PBE+D3 predicts that monoclinic In3GaSbAs3 (Pm) (remark: doubtful: the cell isn't fully relaxed) has a cell volume of 234.0 Å³ and a number of formula units Z of 1.
DFT (PBE) gives tetragonal BaNi2As2 (I4/mmm) a cell volume (Z = 2) of 205.0 Å³ and a volume per atom of 20.50 Å³.
DFT-LDA predicts that TiAl3 (Fmmm) has a cell volume of 242.6 Å³, a number of formula units Z of 4 and a volume per atom of 15.16 Å³.
r2SCAN meta-GGA gives rhombohedral ordered InP0.6Sb0.4 (R3m) a cell volume (hexagonal axes, 30 atoms) of 880.7 Å³ and a volume per atom of 29.36 Å³.
MACE-MPA-0 (machine-learned potential) predicts that tetragonal CoAuPb4 (I422) has a cell volume (12 atoms) of 292.4 Å³ and a volume per atom of 24.37 Å³.
DFT (PBE) predicts that hcp Y (P63/mmc) has a cell volume (2 atoms) of 65.66 Å³.
r2SCAN meta-GGA gives K2Bi8Se13 (C2/m) a cell volume of 1414 Å³ and a number of atoms in the cell of 46.
DFT (PBE) gives ScY2AlN4 (P-42m) a cell volume (8 atoms) of 122.2 Å³.
r2SCAN meta-GGA predicts that rhombohedral CaPdAgZn (R3m) has a cell volume (hexagonal axes, 12 atoms) of 248.0 Å³.
r2SCAN meta-GGA predicts that monoclinic Mn2Al3Si3O11(OH)3 (P2_1/m) has a cell volume (50 atoms) of 454.5 Å³ and a volume per atom of 9.090 Å³.
PET-MAD-S 1.6 (machine-learned potential) gives orthorhombic IrMoO5 (Amm2) a cell volume of 181.0 Å³ and a number of formula units Z of 2.
MACE-MPA-0+D3(BJ) (machine-learned potential) gives trigonal BaIrAlO6 (P312) a cell volume (Z = 1) of 131.6 Å³.